GAM run on Ba2ZnO2ClBr (space group #107) finished: lowest optical-branch frequency at the BZ center (negative for an imaginary mode) = 56.75 cm^-1, average ε∞ = 3.830, isotropically averaged refractive index n(λ → ∞) = 1.957, refractive index difference ne − no = -0.061
hybrid DFT (HSE06) run on Y2AsTe (space group R-3m) finished: lowest optical-branch frequency at the BZ center (negative for an imaginary mode) = 120.7 cm^-1
DFT (PBEsol) run on AcHgO6I (space group P312), +3% biaxial strain in the (10-10) plane finished: lowest optical-branch frequency at the BZ center (negative for an imaginary mode) = 22.40 cm^-1, average ε∞ = 4.243, isotropically averaged refractive index n(λ → ∞) = 2.060
hybrid DFT (HSE06) run on Ga4As2PSb (space group #82) finished: lowest optical-branch frequency at the BZ center (negative for an imaginary mode) = 79.20 cm^-1
AM05 run on SnCuGe (space group F-43m) finished: lowest optical-branch frequency at the BZ center (negative for an imaginary mode) = 137.4 cm^-1
DFT (PBEsol) run on orthorhombic PtSi (space group #62), (100) biaxial strain, ε = +3% finished: lowest optical-branch frequency at the BZ center (negative for an imaginary mode) = -28.54 cm^-1
hybrid DFT (HSE06) run on RbK2TlCl4 (space group P2/m) finished: lowest optical-branch frequency at the BZ center (negative for an imaginary mode) = 34.46 cm^-1
PET-OMat-S (machine-learned potential) run on Na2Mg2AsSb (space group #99) finished: lowest optical-branch frequency at the BZ center (negative for an imaginary mode) = 69.27 cm^-1